First-principles data

At the MACE-MPA-0 (machine-learned potential) level, MgZnO2 [R-3m] shows a ΔE relative to C2/m of 5.04 meV atom⁻¹.